Calculated properties

| Crystal | Symmetry | Case | Method | Remark | Result |
|---|---|---|---|---|---|
| orthorhombic Ba2CaPd3O6 | Fmmm, No. 69 | barium monovacancy, site multiplicity 8, Wyckoff letter h, frac. coords 0 0.23 0 | r2SCAN with HSE06 band edges | further charges may be stable | number of unpaired electrons in the -1 charge state 1; number of unpaired electrons in the -2 charge state 0.00 |
| α-PbO2-type MgF2 | - | native magnesium interstitial | r2SCAN with HSE06 band edges | further charges may be stable | number of unpaired electrons in the +2 charge state 0.00; number of unpaired electrons in the +1 charge state 1 |
| rhombohedral CsMgH3 | R-3m, No. 166 | barium dopant on a cesium site, 6c site (0, 0, 0.21) | r2SCAN with HSE06 band edges | further charges may be stable | number of unpaired electrons in the +1 charge state 0.00; number of unpaired electrons in the 0 charge state 1 |
| trigonal Mg2TeSe | P3m1, No. 156 | native tellurium interstitial | r2SCAN+rVV10 with HSE06 band edges | - | number of unpaired electrons in the +2 charge state 0.00; number of unpaired electrons in the +1 charge state 1; number of unpaired electrons in the 0 charge state 0.00; number of unpaired electrons in the -2 charge state 0.00 |